Calculated properties

formula, symmetry, method, remark, magnetization M [μB/atom]
Zr5Al4, P63/mcm, r2SCAN, -, 0.00
ZnSeO₃·H₂O, P2₁/c, r²SCAN+rVV10, -, 0.00
Be2GeO4, R-3, r²SCAN+rVV10, -, 0.00
Zr₈Ti₂Sb₇, P312, r2SCAN, -, 0.00
Na₃ScBr₆, P-31c, PBE, -, 0.00
Cs₂PdSb₂, I4/m, r2SCAN, -, 0.00
K₂LiInP₂, Ibam, r²SCAN+rVV10, -, 0.00
VP₂O₇, P2₁, r²SCAN+rVV10, the magnetic order is undecided, 0.10